{"compound": "Au2B2CLa", "space_group": "I4/mmm", "method": "MACE-MPA-0 (machine-learned potential)", "lowest ω_opt(Γ) (< 0 if imaginary) [cm⁻¹]": -30.06}
{"compound": "CoCu2NPd", "space_group": "P4/mmm", "system": "-4.5% biaxial strain in the (001) plane", "method": "r2SCAN", "lowest ω_opt(Γ) (< 0 if imaginary) [cm⁻¹]": 150.2}
{"compound": "O2RbSc", "space_group": "P6_3/mmc", "system": "+1% uniaxial strain along [1-100]", "method": "HSE06", "lowest ω_opt(Γ) (< 0 if imaginary) [cm⁻¹]": 67.38}
{"compound": "Sr2NiCuSb2", "space_group": "P-6m2", "system": "+1.2% biaxial strain in the (0001) plane", "method": "PBEsol", "lowest ω_opt(Γ) (< 0 if imaginary) [cm⁻¹]": 62.80}